Calculated properties

When cubic KNaCaSn in F-43m, no. 216 is calculated with BLYP+D3(BJ), the cell volume V (16 atoms) is 445.9 Å³.